Computed values

We ran r2SCAN+rVV10 on amorphous Al0.53Y0.24Hf0.23O1.615 (remark: a learned potential made the glass) and found that its vibrational contribution to the entropy at 300 K is 2.04 k_B per atom and its ZPVE is 77.6 meV per atom. When Rb2Al2Si3O10 [Fdd2] is calculated with r2SCAN, the CV at 50 K is 70 J/(mol K), the CV at 100 K is 129 J/(mol K), the CV at 200 K is 218 J/(mol K), the CV at 298 K is 279 J/(mol K), the CV at 600 K is 367 J/(mol K) and the CV at 1000 K is 401 J/(mol K). We ran PBEsol+DMFT on the (110) surface plane of Fe2IrAl3 [P4/mmm, tetragonal] (8.2 Å slab) and found that its Sommerfeld coefficient γ is 79.32 mJ/(mol K²). We ran r2SCAN+rVV10 on amorphous Sc29Ti27Zr25La19 oxide (remark: a learned potential made the glass) and found that its vibrational contribution to the entropy at 300 K is 2.32 k_B per atom and its ZPVE is 67.4 meV per atom. When ScIrCoGe [F-43m, cubic] is calculated with PBEsol+DMFT, the Sommerfeld coefficient γ is 33.916 mJ/(mol K²). When NaSbCl2F4 [P42/m, tetragonal] is calculated with r2SCAN, the CV at 50 K is 56.8 J/(mol K), the CV at 100 K is 101.6 J/(mol K), the CV at 200 K is 150.4 J/(mol K), the CV at 298 K is 172.0 J/(mol K), the CV at 600 K is 191.2 J/(mol K) and the CV at 1000 K is 196.8 J/(mol K). We ran r2SCAN on SrAu3Si2 [C2/m] and found that its E_above_hull is 78 meV per atom, its cohesive energy is 3.99 eV per atom, its density of states at the Fermi level is 0.37 per eV per atom, its bare Sommerfeld coefficient is 5.16 mJ/(mol K²), its density ρ is 10.08 g/cm3 and its heat of formation with spin-orbit effects included is -0.442 eV per atom. We ran r2SCAN on TmRh3B2 [P6/mmm, hexagonal] and found that its E_above_hull is 3 meV per atom, its density of states at the Fermi level is 0.35 per eV per atom, its bare Sommerfeld coefficient is 4.92 mJ/(mol K²) and its density ρ is 10.72 g/cm3. When Rh2Zn2Si [P4/mbm, tetragonal] is calculated with r2SCAN, the E_above_hull is 107 meV per atom, the cohesive energy is 4.21 eV per atom, the density of states at the Fermi level is 0.40 per eV per atom, the bare Sommerfeld coefficient is 4.75 mJ/(mol K²) and the density ρ is 8.33 g/cm3. When filled beta-Mn-type Mo3Pd2N is calculated with r2SCAN, the E_above_hull is 0.0 meV per atom, the cohesive energy is 5.22 eV per atom, the density of states at the Fermi level is 0.27 per eV per atom, the bare Sommerfeld coefficient is 3.84 mJ/(mol K²) and the density ρ is 10.76 g/cm3. We ran PBEsol+DMFT on D019 WCo3 [P63/mmc] (-2.4% biaxial strain in the (0001) plane) and found that its Sommerfeld coefficient γ is 17.088 mJ/(mol K²). We ran r2SCAN on NaRh2(P2O7)2 [P-1] and found that its E_above_hull is 0.0 meV per atom, its cohesive energy is 5.07 eV per atom, its density of states at the Fermi level is 0.28 per eV per atom, its bare Sommerfeld coefficient is 13.9 mJ/(mol K²) and its density ρ is 3.85 g/cm3. We ran r2SCAN on Cu6Au2Ga [C2/m, monoclinic] and found that its E_above_hull is 75 meV per atom, its cohesive energy is 3.67 eV per atom, its density of states at the Fermi level is 0.27 per eV per atom, its bare Sommerfeld coefficient is 5.76 mJ/(mol K²), its density ρ is 11.46 g/cm3 and its heat of formation with spin-orbit effects included is -0.006 eV per atom. Experimentally, GeSe (Pnma) has a heat capacity of 11.949 cal/(mol K) (298 K). We ran r2SCAN+D4, harmonic, at constant volume on GeSe [Cmcm] and found that its harmonic vibrational heat capacity at 298 K calculated with r2SCAN is 46.6 J/(mol K). When La6GaSn2 [P-62m, hexagonal] is calculated with r2SCAN, the E_above_hull is 0.0 meV per atom, the cohesive energy is 4.34 eV per atom, the density of states at the Fermi level is 0.69 per eV per atom, the bare Sommerfeld coefficient is 14.67 mJ/(mol K²), the density ρ is 6.27 g/cm3 and the heat of formation with spin-orbit effects included is -0.687 eV per atom. When Ta4TiVFe2 [P4/mmm, tetragonal] is calculated with PBEsol+DMFT, the Sommerfeld coefficient γ is 18.840 mJ/(mol K²). We ran r2SCAN on Ba2AuZn3Sn4 [P-4m2, tetragonal] and found that its E_above_hull is 16 meV per atom, its cohesive energy is 2.99 eV per atom, its density of states at the Fermi level is 0.28 per eV per atom, its bare Sommerfeld coefficient is 6.7 mJ/(mol K²), its density ρ is 7.37 g/cm3 and its heat of formation with spin-orbit effects included is -0.499 eV per atom. We ran PBEsol+DMFT on LaNi2N4 [I41/a, tetragonal] and found that its Sommerfeld coefficient γ is 8.666 mJ/(mol K²). When A15 V3Sn [Pm-3n, cubic] is calculated with PBEsol+DMFT, the Sommerfeld coefficient γ is 20.896 mJ/(mol K²). We ran r2SCAN on Mg6AuGa2 [Immm, orthorhombic] and found that its E_above_hull is 69 meV per atom, its cohesive energy is 2.37 eV per atom, its density of states at the Fermi level is 0.41 per eV per atom, its bare Sommerfeld coefficient is 8.73 mJ/(mol K²), its density ρ is 4.01 g/cm3 and its heat of formation with spin-orbit effects included is -0.222 eV per atom. We ran r2SCAN on Nb3Zn3N [Fd-3m, cubic] and found that its E_above_hull is 0.0 meV per atom, its cohesive energy is 4.68 eV per atom, its density of states at the Fermi level is 0.58 per eV per atom, its bare Sommerfeld coefficient is 9.52 mJ/(mol K²) and its density ρ is 8.28 g/cm3. We ran PBEsol+DMFT on ReCo2Si [Fm-3m, cubic] and found that its Sommerfeld coefficient γ is 20.432 mJ/(mol K²). We ran r2SCAN on Ti2NbRu [P4/mmm, tetragonal] and found that its E_above_hull is 37 meV per atom, its cohesive energy is 5.92 eV per atom, its density of states at the Fermi level is 0.82 per eV per atom, its bare Sommerfeld coefficient is 7.76 mJ/(mol K²) and its density ρ is 7.54 g/cm3. When SrRu2S4O2 [C2, monoclinic] is calculated with PBEsol+DMFT, the Sommerfeld coefficient γ is 6.849 mJ/(mol K²). We ran PBEsol+DMFT on TiAg3 [Fm-3m] and found that its Sommerfeld coefficient γ is 12.236 mJ/(mol K²). When Bi2MnTe4 [R-3m, rhombohedral] is calculated with r2SCAN+rVV10, the CV at 50 K is 104.3 J/(mol K), the CV at 100 K is 150.5 J/(mol K), the CV at 200 K is 168.0 J/(mol K), the CV at 298 K is 171.5 J/(mol K), the CV at 600 K is 173.6 J/(mol K) and the CV at 1000 K is 174.3 J/(mol K). When Ba2Mg3Zn [R-3m, rhombohedral] is calculated with r2SCAN, the E_above_hull is 59 meV per atom, the cohesive energy is 1.85 eV per atom, the density of states at the Fermi level is 1.11 per eV per atom, the bare Sommerfeld coefficient is 15.78 mJ/(mol K²) and the density ρ is 3.61 g/cm3. When Ba2Ni3P3 [Immm, orthorhombic] is calculated with PBEsol+DMFT, the Sommerfeld coefficient γ is 11.856 mJ/(mol K²). When Pd2Au [C2/c] is calculated with r2SCAN, the E_above_hull is 38 meV per atom, the cohesive energy is 3.91 eV per atom, the density of states at the Fermi level is 1.33 per eV per atom, the bare Sommerfeld coefficient is 9.42 mJ/(mol K²), the density ρ is 14.32 g/cm3 and the heat of formation with spin-orbit effects included is -0.046 eV per atom. We ran r2SCAN+rVV10 on In3AlAs4 [P-43m] and found that its V(300 K) is 26.77 Å³/atom, its ρ(300 K) is 5.20 g/cm3, its static bulk modulus B0 is 64 GPa, its bulk modulus of elasticity at 0 K is 63 GPa, its bulk modulus of elasticity at 300 K is 63 GPa and its Cp(300 K) is 187.2 J/(mol K). We ran r2SCAN on La3CuGa3Ge2 [P-62m, hexagonal] and found that its E_above_hull is 136 meV per atom, its cohesive energy is 4.23 eV per atom, its density of states at the Fermi level is 0.47 per eV per atom, its bare Sommerfeld coefficient is 10.08 mJ/(mol K²) and its density ρ is 6.82 g/cm3. We ran PBEsol+DMFT on the (001) surface plane of ScPdIn2 [Cmcm, orthorhombic] (3.6 Å slab) and found that its Sommerfeld coefficient γ is 12.668 mJ/(mol K²).